Computed values

YAl8 (Pnma) by r2SCAN meta-GGA → mean Bader charge (Y) 1.46 e, mean Bader charge (Al) -0.18 e
BaMg8Al4 (I4/mmm) by MS-PBEl → density of states within about 0.4 eV of the Fermi level 0.376 states/eV per atom
CmSeCl (Pnma) by r2SCAN meta-GGA → energy above hull 29 meV/atom, cohesive energy 4.79 eV/atom, density 8.48 g/cm³, net moment 0.00 μB per formula unit, formation energy with spin-orbit coupling -2.221 eV/atom
Zr5Ti (P-62m) by r2SCAN meta-GGA → mean Bader basin volume (Zr) 23.4 Å³, mean Bader basin volume (Ti) 17.6 Å³
ordered LiMg0.5Cd0.5As (P-4m2) by r2SCAN meta-GGA → mean electron effective mass 0.14 electron masses
ordered AgCd0.5Zn1.5GaS4 (P1) by r2SCAN meta-GGA → powder d 7.38 pm/V, largest d with pump and harmonic polarised alike 15.5 pm/V, Miller ratio 0.069 pm/V
Ba10Sr6Ca (P-31m) by r2SCAN meta-GGA → net magnetic moment 0.00 μB per atom
BiCu3O2(SeO3)2Br (Pmmn) by r2SCAN+U+rVV10 → mean Bader basin volume (Bi) 17.5 Å³, mean Bader basin volume (Cu) 10.4 Å³, mean Bader basin volume (Se) 16.0 Å³, mean Bader basin volume (Br) 35.1 Å³, mean Bader basin volume (O) 13.1 Å³